First-principles data

Formula, Space group, Method, Result
ferroelectric lithium tantalate, -, PET-OMat-S (machine-learned potential), volume of the conventional unit cell (hexagonal axes) 324.7 Å³; number of atoms in the cell 30; volume per atom 10.82 Å³
rhombohedral Th2CoAl3, No. 166, r²SCAN, volume of the conventional unit cell (hexagonal axes) 362.3 Å³; number of atoms in the cell 18
tetragonal ordered Ta0.5Nb0.5Al3, No. 123, PET-OMat-S (machine-learned potential), volume of the conventional unit cell 128.1 Å³; number of atoms in the cell 8; volume per atom 16.02 Å³
hexagonal Ba3MgO4, No. 194, GGA-PBEsol, volume of the conventional unit cell (16 atoms) 289.9 Å³
LiSc2TaO6, R3, MACE-MPA-0 (machine-learned potential), "volume of the conventional unit cell (hexagonal axes, 30 atoms) 357.0 Å³; volume per atom 11.90 Å³"
monoclinic In4SbAs3, No. 8, optB88-vdW, volume of the conventional unit cell 1014 Å³; number of formula units Z 4
TiMo, R-3m, r²SCAN, "volume of the conventional unit cell (hexagonal axes, Z = 3) 97.17 Å³"
orthorhombic Sr3Au9Ga2, No. 71, r²SCAN, volume of the conventional unit cell 616.8 Å³; number of formula units Z 2